Calculated properties

Li2ThN2 (P-3m1, trigonal) by r2SCAN+rVV10 -> net moment per formula unit 0.00 μB
Ti2Se3 (P21/m, monoclinic) by r2SCAN meta-GGA -> net magnetic moment 0.00 μB/formula unit
LuCuSe2 (P-4n2) by r2SCAN+D4 -> total magnetic moment 0.00 μB/formula unit
MgSn3 (P3m1, trigonal) by r2SCAN meta-GGA -> total spin moment 0.00 μB/formula unit
Ac4Sb3 (I-43d, cubic) by r2SCAN meta-GGA -> M_tot per f.u. 0.00 μ_B
Ba3Fe2PbO9 (P-3m1, trigonal) by r2SCAN-L -> magnetic moment per formula unit 7.92 μB
BaAuGe (P63/mmc, hexagonal) by r2SCAN meta-GGA -> net moment per formula unit 0.15 μB
U3Bi2N2 (I4/mmm) by DFT (PBE) -> net magnetic moment 6.0 μB per formula unit
Rh4ZnB3 (Pmmm, orthorhombic) by r2SCAN meta-GGA -> net magnetic moment 0.00 μB per formula unit
LaV2N4 (Cmcm, orthorhombic) by r2SCAN meta-GGA -> net moment 0.00 μB/formula unit
CsPa3O2N4 (P21/c, monoclinic) by r2SCAN+rVV10 -> total spin moment 0.00 μB per formula unit
BaPdSi3 (I4mm, tetragonal) by r2SCAN meta-GGA -> net magnetic moment 0.00 μB per formula unit